Simulation summary

1. Ba<sub>2</sub>SiS<sub>4</sub> (space group Pnma): r2SCAN+rVV10 vibrational entropy (50 K) 37.1 J/(mol K), vibrational entropy (100 K) 93.8 J/(mol K), vibrational entropy (200 K) 179.2 J/(mol K), vibrational entropy (298 K) 238.7 J/(mol K), vibrational entropy (600 K) 353.5 J/(mol K), vibrational entropy (1000 K) 441.0 J/(mol K)
2. scheelite-type YVO4 (space group I41/a): r2SCAN vibrational entropy (50 K) 4.8 J/(mol K), vibrational entropy (100 K) 23.4 J/(mol K), vibrational entropy (200 K) 69.0 J/(mol K), vibrational entropy (298 K) 108.6 J/(mol K), vibrational entropy (600 K) 196.2 J/(mol K), vibrational entropy (1000 K) 268.2 J/(mol K)